Within PBEsol, Si: silicon with 3 B, 1 N and 1 H added, and 3 Si removed, in charge state −2, structure 94d7e6 is found to have an energy from the start of -1.75 eV.
HfO2: monoclinic HfO2 with 1 C, 1 F and 3 H added, and 1 O removed, structure 3e5084 was studied in PBEsol, where its energy from the start equals -2.33 eV.